Q: What does MS0 give for Ru3Sn2Si (space group Cmmm)?
A: The cell volume (Z = 2) is 180.0 Å³.

Task: estimate the r2SCAN+rVV10 result for AgYTe2 (space group P-421m, no. 113).
Answer: cell volume V 235.0 Å³ and number of atoms in the cell 8

Task: estimate the r2SCAN+rVV10 result for ScTlTe2 (space group R-3m, no. 166).
Answer: volume of the conventional unit cell (hexagonal axes) 373.3 Å³, number of atoms in the cell 12 and volume per atom 31.11 Å³

Q: What does MS2 give for Al?
A: The unit cell volume (4 atoms) is 64.64 Å³.

Q: What does r2SCAN+D3(BJ)-ATM give for Mo2WTaAs4 (space group Pmm2, no. 25)?
A: The volume of the unit cell is 130.4 Å³ and the number of atoms in the cell is 8.

Task: estimate the SCAN+rVV10 result for KSiH3 (space group P21/m, no. 11).
Answer: unit cell volume (Z = 2) 154.0 Å³

Q: What does PBEsol give for RhRu (space group P-3m1, no. 164)?
A: The unit-cell volume (Z = 4) is 107.4 Å³.

Task: estimate the LDA result for PbSi5N8 (space group Pm, no. 6).
Answer: cell volume V 157.1 Å³ and number of formula units Z 1

Task: estimate the PET-OMat-S (machine-learned potential) result for Au2Cs4SbP (space group Amm2, no. 38).
Answer: volume of the conventional unit cell 651.0 Å³ and number of formula units Z 2

Task: estimate the PBEsol result for Cd12Se9TeS2 (space group Cm).
Answer: unit cell volume (48 atoms) 1370 Å³

Task: estimate the SevenNet-0 (machine-learned potential) result for ordered WGe0.5Si1.5 (space group C2/m, no. 12).
Answer: cell volume (24 atoms) 339.5 Å³ and volume per atom 14.14 Å³

Q: What does r2SCAN give for NiCs2P2 (space group Cmcm, no. 63)?
A: The volume of the unit cell is 602.8 Å³ and the number of formula units Z is 4.